Simulation summary

| Formula | Symmetry | Functional | Result |
|---|---|---|---|
| MgNi5Al4 | P4/mmm | r²SCAN | field gradient Vzz (Mg) -0.39 ×10²¹ V/m²; field gradient's asymmetry (Mg) 0.00; quadrupole coupling size (Mg) 1.87 MHz; highest NQR line (Mg) 0.560 MHz |
| iron oxyfluoride (FeOF) | Pmn2₁ | r2SCAN+U | field gradient Vzz (F) -8.10 ×10²¹ V/m²; field gradient's asymmetry (F) 0.53 |
| Ti₈CuAg₃ | P4/mmm | r²SCAN | field gradient Vzz (Cu) -4.25 ×10²¹ V/m²; field gradient's asymmetry (Cu) 0.00; quadrupole coupling size (Cu) 22.6 MHz; highest NQR line (Cu) 11.3 MHz |
| ordered KI₀.₅Cl₀.₅ | R-3m | r2SCAN+rVV10 | field gradient Vzz (K) 0.122 ×10²¹ V/m²; field gradient's asymmetry (K) 0.00; quadrupole coupling size (K) 0.178 MHz; highest NQR line (K) 0.089 MHz; field gradient Vzz (I) 5.70 ×10²¹ V/m²; field gradient's asymmetry (I) 0.00 |